{"formula": "BaSrTi2N4", "sg": "P4mm, No. 99", "case": "electrons", "xc": "r2SCAN + SOC", "remark": "The undoped crystal's own electrons and holes change the coefficient by 10 μV/K or more up to 10¹⁸ per cm³ at 900 K, and the second set's often at heavier doping and lower temperature too. Those values hang on the gap, and on giving electrons and holes the same relaxation time. r2SCAN usually makes a gap too narrow. HSE06 gives these bands a gap of 1.83 eV", "Seebeck coefficient S at T = 600 K and doping concentration 1e+18 cm⁻³ [uV/K]": -520, "Seebeck coefficient S at T = 600 K and doping concentration 1e+19 cm⁻³ [uV/K]": -322, "Seebeck coefficient S at T = 600 K and doping concentration 1e+20 cm⁻³ [uV/K]": -129}
{"formula": "RhPO4", "sg": "Imma, No. 74", "case": "holes", "xc": "HSE06 + SOC", "Seebeck coefficient S at T = 600 K and doping concentration 1e+18 cm⁻³ [uV/K]": 753, "Seebeck coefficient S at T = 600 K and doping concentration 1e+19 cm⁻³ [uV/K]": 555, "Seebeck coefficient S at T = 600 K and doping concentration 1e+20 cm⁻³ [uV/K]": 357, "Seebeck coefficient S at T = 600 K and doping concentration 1e+21 cm⁻³ [uV/K]": 165}
{"formula": "Cs2U2O7", "sg": "C2/m, No. 12", "case": "holes", "xc": "HSE06 + SOC", "Seebeck coefficient S at T = 600 K and doping concentration 1e+18 cm⁻³ [uV/K]": 680, "Seebeck coefficient S at T = 600 K and doping concentration 1e+19 cm⁻³ [uV/K]": 482, "Seebeck coefficient S at T = 600 K and doping concentration 1e+20 cm⁻³ [uV/K]": 284, "Seebeck coefficient S at T = 600 K and doping concentration 1e+21 cm⁻³ [uV/K]": 96}
{"formula": "Cs3As2Cl9", "sg": "P-3m1, No. 164", "case": "holes", "xc": "HSE06 + SOC", "Seebeck coefficient S at T = 600 K and doping concentration 1e+18 cm⁻³ [uV/K]": 600, "Seebeck coefficient S at T = 600 K and doping concentration 1e+19 cm⁻³ [uV/K]": 402, "Seebeck coefficient S at T = 600 K and doping concentration 1e+20 cm⁻³ [uV/K]": 210, "Seebeck coefficient S at T = 600 K and doping concentration 1e+21 cm⁻³ [uV/K]": 56}
{"formula": "Sr3Al3N5", "sg": "P-1, No. 2", "case": "electrons", "xc": "r2SCAN + SOC", "Seebeck coefficient S at T = 600 K and doping concentration 1e+18 cm⁻³ [uV/K]": -449, "Seebeck coefficient S at T = 600 K and doping concentration 1e+19 cm⁻³ [uV/K]": -256, "Seebeck coefficient S at T = 600 K and doping concentration 1e+20 cm⁻³ [uV/K]": -99, "Seebeck coefficient S at T = 600 K and doping concentration 1e+21 cm⁻³ [uV/K]": -46}
{"formula": "CuGe2P3", "sg": "Cc, No. 9", "case": "holes", "xc": "HSE06 + SOC", "Seebeck coefficient S at T = 600 K and doping concentration 1e+18 cm⁻³ [uV/K]": 526, "Seebeck coefficient S at T = 600 K and doping concentration 1e+19 cm⁻³ [uV/K]": 336, "Seebeck coefficient S at T = 600 K and doping concentration 1e+20 cm⁻³ [uV/K]": 167, "Seebeck coefficient S at T = 600 K and doping concentration 1e+21 cm⁻³ [uV/K]": 60}
{"formula": "ZnAs", "sg": "Pbca", "case": "electrons", "xc": "HSE06 + SOC", "Seebeck coefficient S at T = 600 K and doping concentration 1e+18 cm⁻³ [uV/K]": -555, "Seebeck coefficient S at T = 600 K and doping concentration 1e+19 cm⁻³ [uV/K]": -358, "Seebeck coefficient S at T = 600 K and doping concentration 1e+20 cm⁻³ [uV/K]": -176, "Seebeck coefficient S at T = 600 K and doping concentration 1e+21 cm⁻³ [uV/K]": -61}
{"formula": "Sr2Sn", "sg": "Pnma, No. 62", "case": "electrons", "xc": "r2SCAN + SOC", "remark": "The undoped crystal's own electrons and holes change the coefficient by 10 μV/K or more up to 10¹⁸ per cm³ at 600 K and up to 10¹⁹ at 900 K, and the second set's often at heavier doping and lower temperature too. Those values hang on the gap, and on giving electrons and holes the same relaxation time. r2SCAN usually makes a gap too narrow. HSE06 gives these bands a gap of 0.57 eV", "Seebeck coefficient S at T = 600 K and doping concentration 1e+18 cm⁻³ [uV/K]": -436, "Seebeck coefficient S at T = 600 K and doping concentration 1e+19 cm⁻³ [uV/K]": -286, "Seebeck coefficient S at T = 600 K and doping concentration 1e+20 cm⁻³ [uV/K]": -155, "Seebeck coefficient S at T = 600 K and doping concentration 1e+21 cm⁻³ [uV/K]": -71}
{"formula": "BaLaAuO3", "sg": "Cmcm", "case": "electrons", "xc": "HSE06 + SOC", "Seebeck coefficient S at T = 600 K and doping concentration 1e+18 cm⁻³ [uV/K]": -639, "Seebeck coefficient S at T = 600 K and doping concentration 1e+19 cm⁻³ [uV/K]": -441, "Seebeck coefficient S at T = 600 K and doping concentration 1e+20 cm⁻³ [uV/K]": -243, "Seebeck coefficient S at T = 600 K and doping concentration 1e+21 cm⁻³ [uV/K]": -60}
{"formula": "RhSbO4", "sg": "I41md, No. 109", "case": "electrons", "xc": "HSE06 + SOC", "Seebeck coefficient S at T = 600 K and doping concentration 1e+18 cm⁻³ [uV/K]": -477, "Seebeck coefficient S at T = 600 K and doping concentration 1e+19 cm⁻³ [uV/K]": -282, "Seebeck coefficient S at T = 600 K and doping concentration 1e+20 cm⁻³ [uV/K]": -113}
{"formula": "β-InSe", "case": "holes", "xc": "r2SCAN + SOC", "remark": "The undoped crystal's own electrons and holes change the coefficient by 10 μV/K or more up to 10¹⁸ per cm³ at 900 K, and the second set's often at heavier doping and lower temperature too. Those values hang on the gap, and on giving electrons and holes the same relaxation time. r2SCAN usually makes a gap too narrow. HSE06 gives these bands a gap of 1.18 eV", "Seebeck coefficient S at T = 600 K and doping concentration 1e+18 cm⁻³ [uV/K]": 517, "Seebeck coefficient S at T = 600 K and doping concentration 1e+19 cm⁻³ [uV/K]": 321, "Seebeck coefficient S at T = 600 K and doping concentration 1e+20 cm⁻³ [uV/K]": 140}
{"formula": "Ba5Sb4", "sg": "Cmce", "case": "electrons", "xc": "HSE06 + SOC", "Seebeck coefficient S at T = 600 K and doping concentration 1e+18 cm⁻³ [uV/K]": -547, "Seebeck coefficient S at T = 600 K and doping concentration 1e+19 cm⁻³ [uV/K]": -546, "Seebeck coefficient S at T = 600 K and doping concentration 1e+20 cm⁻³ [uV/K]": -351, "Seebeck coefficient S at T = 600 K and doping concentration 1e+21 cm⁻³ [uV/K]": -152}
{"formula": "orthorhombic TiNiSi", "sg": "Pnma", "case": "electrons", "xc": "HSE06 + SOC", "Seebeck coefficient S at T = 600 K and doping concentration 1e+18 cm⁻³ [uV/K]": -17, "Seebeck coefficient S at T = 600 K and doping concentration 1e+19 cm⁻³ [uV/K]": -18, "Seebeck coefficient S at T = 600 K and doping concentration 1e+20 cm⁻³ [uV/K]": -27, "Seebeck coefficient S at T = 600 K and doping concentration 1e+21 cm⁻³ [uV/K]": -49}
{"formula": "La3AuO6", "sg": "P2/m", "case": "electrons", "xc": "HSE06 + SOC", "Seebeck coefficient S at T = 600 K and doping concentration 1e+18 cm⁻³ [uV/K]": -641, "Seebeck coefficient S at T = 600 K and doping concentration 1e+19 cm⁻³ [uV/K]": -444, "Seebeck coefficient S at T = 600 K and doping concentration 1e+20 cm⁻³ [uV/K]": -250, "Seebeck coefficient S at T = 600 K and doping concentration 1e+21 cm⁻³ [uV/K]": -87}
{"formula": "MgGa2SiN4", "sg": "I-42m, No. 121", "case": "holes", "xc": "HSE06 + SOC", "Seebeck coefficient S at T = 600 K and doping concentration 1e+18 cm⁻³ [uV/K]": 762, "Seebeck coefficient S at T = 600 K and doping concentration 1e+19 cm⁻³ [uV/K]": 565, "Seebeck coefficient S at T = 600 K and doping concentration 1e+20 cm⁻³ [uV/K]": 373, "Seebeck coefficient S at T = 600 K and doping concentration 1e+21 cm⁻³ [uV/K]": 213}
{"formula": "La3SbO7", "sg": "Cmcm, No. 63", "case": "holes", "xc": "HSE06 + SOC", "Seebeck coefficient S at T = 600 K and doping concentration 1e+18 cm⁻³ [uV/K]": 699, "Seebeck coefficient S at T = 600 K and doping concentration 1e+19 cm⁻³ [uV/K]": 500, "Seebeck coefficient S at T = 600 K and doping concentration 1e+20 cm⁻³ [uV/K]": 305, "Seebeck coefficient S at T = 600 K and doping concentration 1e+21 cm⁻³ [uV/K]": 128}
{"formula": "LuHCl", "sg": "R-3m, No. 166", "case": "electrons", "xc": "HSE06 + SOC", "Seebeck coefficient S at T = 600 K and doping concentration 1e+18 cm⁻³ [uV/K]": -29, "Seebeck coefficient S at T = 600 K and doping concentration 1e+19 cm⁻³ [uV/K]": -29, "Seebeck coefficient S at T = 600 K and doping concentration 1e+20 cm⁻³ [uV/K]": -31, "Seebeck coefficient S at T = 600 K and doping concentration 1e+21 cm⁻³ [uV/K]": -36}
{"formula": "BiSbTe", "sg": "Pnma", "case": "holes", "xc": "HSE06 + SOC", "Seebeck coefficient S at T = 600 K and doping concentration 1e+18 cm⁻³ [uV/K]": -19, "Seebeck coefficient S at T = 600 K and doping concentration 1e+19 cm⁻³ [uV/K]": -11, "Seebeck coefficient S at T = 600 K and doping concentration 1e+20 cm⁻³ [uV/K]": 54, "Seebeck coefficient S at T = 600 K and doping concentration 1e+21 cm⁻³ [uV/K]": 42}
{"formula": "ScSiTe3", "sg": "P-31m, No. 162", "case": "holes", "xc": "HSE06 + SOC", "Seebeck coefficient S at T = 600 K and doping concentration 1e+18 cm⁻³ [uV/K]": 544, "Seebeck coefficient S at T = 600 K and doping concentration 1e+19 cm⁻³ [uV/K]": 349, "Seebeck coefficient S at T = 600 K and doping concentration 1e+20 cm⁻³ [uV/K]": 174, "Seebeck coefficient S at T = 600 K and doping concentration 1e+21 cm⁻³ [uV/K]": 54}
{"formula": "RbBiS2", "sg": "R-3m", "case": "electrons", "xc": "HSE06 + SOC", "Seebeck coefficient S at T = 600 K and doping concentration 1e+18 cm⁻³ [uV/K]": -486, "Seebeck coefficient S at T = 600 K and doping concentration 1e+19 cm⁻³ [uV/K]": -292, "Seebeck coefficient S at T = 600 K and doping concentration 1e+20 cm⁻³ [uV/K]": -126}
{"formula": "CuP2", "sg": "P21/c, No. 14", "case": "holes", "xc": "r2SCAN + SOC", "remark": "The undoped crystal's own electrons and holes change the coefficient by 10 μV/K or more up to 10¹⁸ per cm³ at 900 K, and the second set's often at heavier doping and lower temperature too. Those values hang on the gap, and on giving electrons and holes the same relaxation time. r2SCAN usually makes a gap too narrow. HSE06 gives these bands a gap of 1.52 eV", "Seebeck coefficient S at T = 600 K and doping concentration 1e+18 cm⁻³ [uV/K]": 690, "Seebeck coefficient S at T = 600 K and doping concentration 1e+19 cm⁻³ [uV/K]": 492, "Seebeck coefficient S at T = 600 K and doping concentration 1e+20 cm⁻³ [uV/K]": 297, "Seebeck coefficient S at T = 600 K and doping concentration 1e+21 cm⁻³ [uV/K]": 120}
{"formula": "SrCa(O2)2", "sg": "C2/m, No. 12", "case": "electrons", "xc": "r2SCAN + SOC", "Seebeck coefficient S at T = 600 K and doping concentration 1e+18 cm⁻³ [uV/K]": -706, "Seebeck coefficient S at T = 600 K and doping concentration 1e+19 cm⁻³ [uV/K]": -508, "Seebeck coefficient S at T = 600 K and doping concentration 1e+20 cm⁻³ [uV/K]": -310, "Seebeck coefficient S at T = 600 K and doping concentration 1e+21 cm⁻³ [uV/K]": -120}
{"formula": "K3Y(BO3)2", "sg": "Pnnm", "case": "holes", "xc": "HSE06 + SOC", "Seebeck coefficient S at T = 600 K and doping concentration 1e+18 cm⁻³ [uV/K]": 697, "Seebeck coefficient S at T = 600 K and doping concentration 1e+19 cm⁻³ [uV/K]": 499, "Seebeck coefficient S at T = 600 K and doping concentration 1e+20 cm⁻³ [uV/K]": 303, "Seebeck coefficient S at T = 600 K and doping concentration 1e+21 cm⁻³ [uV/K]": 123}
{"formula": "Ba2CaPd3O6", "sg": "Fmmm, No. 69", "case": "holes", "xc": "HSE06 + SOC", "Seebeck coefficient S at T = 600 K and doping concentration 1e+18 cm⁻³ [uV/K]": 736, "Seebeck coefficient S at T = 600 K and doping concentration 1e+19 cm⁻³ [uV/K]": 538, "Seebeck coefficient S at T = 600 K and doping concentration 1e+20 cm⁻³ [uV/K]": 339, "Seebeck coefficient S at T = 600 K and doping concentration 1e+21 cm⁻³ [uV/K]": 133}